formula; space group; theory; c_v at 298 K [J/(g K)]
Bi2Te2S; R3m, no. 160; r²SCAN+rVV10; 0.173
Bi2(SeO4)(TeO3)2; C2/c; r²SCAN; 0.320
ordered Mg0.5Cd0.5S; R3m, no. 160; r²SCAN; 0.448
SrDy2S4; Pnma, no. 62; r²SCAN; 0.301
WOF3; P212121, no. 19; r²SCAN+U; 0.383
Ca4Ta2O9; P21/c, no. 14; r²SCAN; 0.442
SrPt(BO3)2; R-3, no. 148; r²SCAN; 0.390
ZnCrF6; R-3, no. 148; r²SCAN+U; 0.708